formula	symmetry	functional	density of states within about 0.2 eV of the Fermi level [states/eV per atom]	Drude plasma energy (mean over directions) [eV]	Drude plasma energy (in the basal plane) [eV]	Drude plasma energy (along c) [eV]	resistivity times mean free path, ρλ (mean over directions) [10⁻¹⁶ Ω m²]	resistivity times mean free path, ρλ (in the basal plane) [10⁻¹⁶ Ω m²]
MgCa2Si3	R-3m	r²SCAN	0.276	5.069	5.977	2.370	18.50	13.65